[DFT-r2SCAN] Mg3Cu2Zn2P4 (P-3m1, #164): bulk elastic modulus = 87 GPa
[r²SCAN+rVV10] In3Te2Se (I4/mmm, #139): bulk elastic modulus = 51 GPa
[DFT-r2SCAN] Zr2BiAs (P63/mmc, #194): bulk elastic modulus = 107 GPa
[DFT-r2SCAN] Mn5Ge (Cmmm, #65), spin polarization neglected: bulk elastic modulus = 267 GPa
[DFT-r2SCAN] Hf3Os3GeSb2 (P-62m, #189): bulk elastic modulus = 202 GPa
[SevenNet-l3i5 (machine-learned potential)] TaMnFe2Co4As4 (Pm, #6): bulk elastic modulus = 134 GPa
[DFT-PBEsol] HfZr3Ga2 (Fmm2): bulk elastic modulus = 118 GPa
[SevenNet-l3i5 (machine-learned potential)] RbAsCl4 (C2, #5) (remark: doubtful: it relaxed to a cell whose proportions differ from the given one's by over 8%): bulk elastic modulus = 7 GPa
[DFT-r2SCAN] Sr2Zn2O2SeS (P3m1, #156): bulk elastic modulus = 66 GPa
[DFT-r2SCAN] LuNi4P2 (P42/mnm, #136): bulk elastic modulus = 189 GPa
[DFT-r2SCAN] CaRh2SiP (I4mm, #107): bulk elastic modulus = 136 GPa
[r²SCAN+rVV10] BaAgSbSe3 (P21/m, #11): bulk elastic modulus = 38 GPa